First-principles data

- Al3 Br6 Sb1 (P21): DFT (r2SCAN) unit-cell volume (20 atoms) 698.4 Å³
- K1 Na1 Rb1 Sb1 (P-3m1): MACE-MPA-0 (machine-learned potential) unit-cell volume 323.9 Å³, number of formula units Z 2
- CsPbBr3 (Amm2): PET-MAD-S 1.6 (machine-learned potential) unit cell volume 813.3 Å³, number of atoms in the cell 20, volume per atom 40.67 Å³
- Ni1 O1 (R-3m): DFT (PBEsol) unit cell volume (hexagonal axes, 6 atoms) 52.46 Å³
- H4 Nb1 Zr1 (R-3m): PET-OMat-S (machine-learned potential) cell volume V (hexagonal axes) 154.6 Å³, number of formula units Z 3
- Ga2 Mg1 S2 Se2 (P1): PET-OMat-S (machine-learned potential) unit cell volume 172.5 Å³, number of formula units Z 1
- MoCu (P4/mmm): DFT (PBEsol) conventional cell volume 26.75 Å³, number of atoms in the cell 2
- Mn1 O4 Sr3 (Fmmm): r2SCAN+U unit cell volume 1078 Å³, number of formula units Z 8, volume per atom 16.85 Å³
- Ag1 Cu8 (C2/m): DFT (r2SCAN) unit cell volume (Z = 2) 218.1 Å³
- Bi2Te3 (R-3c): PET-OMAD-S (machine-learned potential) cell volume (hexagonal axes) 1119 Å³, number of atoms in the cell 30
- Ca1 Ga4 Pd1 (Pmma): DFT (r2SCAN) unit cell volume (12 atoms) 223.1 Å³, volume per atom 18.59 Å³
- In (Fm-3m): PET-OMAD-S (machine-learned potential) cell volume 102.4 Å³, number of atoms in the cell 4, volume per atom 25.59 Å³
- C3 Nb1 Ta2 (Immm): DFT (PBE) unit cell volume 134.9 Å³, number of formula units Z 2
- Pt5AlP (P4/mmm): DFT (r2SCAN) unit cell volume 104.6 Å³, number of atoms in the cell 7
- F6 Fe1 O6 Ta3 (P-1): DFT (r2SCAN) conventional cell volume 229.3 Å³, number of atoms in the cell 16
- Br2 Cl4 K1 V2 (C2): DFT (PBEsol) unit cell volume 485.0 Å³, number of formula units Z 2, volume per atom 26.95 Å³
- C4 Si1 Zr3 (P63mc): DFT (PBE) cell volume (Z = 2) 228.2 Å³
- NaBeSb (P63/mmc): MS2 volume of the conventional unit cell 137.0 Å³, number of formula units Z 2
- Al1 Sn2 Y2 (P4/mbm): DFT (r2SCAN) volume of the unit cell 251.6 Å³, number of formula units Z 2
- Mo3 S2 Se6 Ti1 (P3m1): HSE06+D3(BJ) unit cell volume (Z = 1) 223.4 Å³
- YScC (P2/m): DFT (PBEsol) volume of the conventional unit cell 118.8 Å³, number of formula units Z 2
- Pd4P (I41/a): PET-OMAD-S (machine-learned potential) cell volume V (Z = 4) 289.4 Å³
- PbSnO3 (P4/mbm): AM05 unit-cell volume (Z = 2) 138.1 Å³
- LuNi2 Laves phase: DFT (PBE) volume of the unit cell 356.6 Å³, number of formula units Z 8
- Ba2 Pd1 (P42/mnm): DFT (PBEsol) volume of the unit cell (6 atoms) 253.1 Å³
- Al1 B3 Ga2 N6 (P3m1): PET-OMat-S (machine-learned potential) cell volume 103.5 Å³, number of atoms in the cell 12
- Al2 Ge2 Sr3 (Immm): DFT (PBE) unit cell volume 400.5 Å³, number of atoms in the cell 14
- Na2Ta4O11 (R-3c): AM05 unit cell volume (hexagonal axes) 1227 Å³, number of atoms in the cell 102, volume per atom 12.03 Å³
- S4 Se2 W3 (P3m1): GFN1-xTB (tight binding) (remark: doubtful: it relaxed to a cell whose proportions differ from the given one's by over 8%) volume of the unit cell 162.5 Å³, number of formula units Z 1
- δ′-NbN: RPBE volume of the unit cell (4 atoms) 44.35 Å³
- Br2 Fe1 (Pnnm): r2SCAN+U+rVV10 unit cell volume (6 atoms) 149.4 Å³
- Ge1 Hf2 O8 Sn1 (I-4m2): r2SCAN+D3(BJ)-ATM unit-cell volume 294.3 Å³, number of formula units Z 2, volume per atom 12.26 Å³